Formula & Space group & Method & Result \\
\hline
AlScIn$_{2}$N$_{4}$ & R3m & PET-OMat-S+D3(BJ) (machine-learned potential) & unit-cell volume (hexagonal axes, 24 atoms) 269.1 Å³; volume per atom 11.21 Å³ \\
Mo$_{2}$As$_{2}$P & Imm2 & r²SCAN & unit-cell volume 341.3 Å³; number of formula units Z 4 \\
half-Heusler yttrium palladium bismuthide & - & PBE & volume of the unit cell (Z = 4) 303.6 Å³ \\
ZnPd$_{3}$Cu$_{4}$ & Im$\bar{3}$m & PBEsol & unit cell volume 205.5 Å³; number of atoms in the cell 16; volume per atom 12.84 Å³ \\
ThPb3 & Pm-3m & r²SCAN & volume of the unit cell 117.2 Å³; number of formula units Z 1 \\
HfSi2 & Fddd & LDA & conventional cell volume (Z = 8) 371.9 Å³ \\
Ti$_{2}$CrCo & P4/mmm & r²SCAN & cell volume 54.60 Å³; number of formula units Z 1 \\
Rb$_{2}$HgF$_{4}$ & I4/mmm & HSE06 & conventional cell volume (Z = 2) 294.7 Å³; volume per atom 21.05 Å³ \\
BeHgMg2Te4 & P3m1 & SCAN & unit cell volume (8 atoms) 247.9 Å³ \\
InGaNAs & P3m1 & PBEsol & conventional cell volume (4 atoms) 75.41 Å³ \\
perovskite potassium tantalate & - & PBE & volume of the conventional unit cell (Z = 1) 65.38 Å³; volume per atom 13.08 Å³ \\
YBiO$_{4}$ & I4$_{1}$/amd & HSE06 & volume of the conventional unit cell 371.1 Å³; number of atoms in the cell 24; volume per atom 15.46 Å³ \\
Ti$_{8}$Fe$_{2}$ZnCd & I4/mmm & r2SCAN+rVV10 & cell volume 371.2 Å³; number of atoms in the cell 24 \\
La$_{2}$GaAl$_{2}$Sn & Amm2 & HISS & cell volume V (12 atoms) 306.1 Å³ \\
ZrMnCuSi$_{2}$ & I$\bar{4}$m2 & r²SCAN & unit cell volume (Z = 2) 146.4 Å³ \\
CaNbO$_{3}$ & Pnma & PBEsol & cell volume V (20 atoms) 241.2 Å³ \\
AlSeH & P1 & optB88-vdW & unit-cell volume 130.4 Å³; number of formula units Z 2 \\
Cu$_{2}$ZnSiTe$_{4}$ & Aem2 & PET-MAD-S 1.6 (machine-learned potential) & cell volume V 853.7 Å³; number of formula units Z 4 \\
SrCu & P6$_{3}$/mmc & r2SCAN+rVV10 & unit cell volume (8 atoms) 244.9 Å³ \\
Mg4Cu & C2/m & r²SCAN & cell volume 402.8 Å³; number of atoms in the cell 20 \\
YTiO$_{2}$N & Cc & r²SCAN & unit cell volume 234.2 Å³; number of formula units Z 4 \\
Ba$_{4}$SbCl$_{5}$ & Pmn2$_{1}$ & r²SCAN & volume of the unit cell 678.0 Å³; number of formula units Z 2 \\
Ti$_{4}$WRu$_{3}$ & P4/mmm & r²SCAN & unit cell volume 118.3 Å³; number of formula units Z 1 \\
B-type scandium oxide & - & r²SCAN & cell volume V (30 atoms) 332.2 Å³ \\